Calculated properties

Hg₄ZnSeTe₄ (Cm), using the Cd₄ZnSeTe₄ cell parameters | DFT (PBEsol) | shear modulus (Hill average) 15.50 GPa | Young's modulus (Hill average) 41.89 GPa | Poisson's ratio (Hill average) 0.352 | longitudinal speed of sound in a polycrystal 2.969 km/s | transverse speed of sound in a polycrystal 1.421 km/s | elastic Debye temperature 150.6 K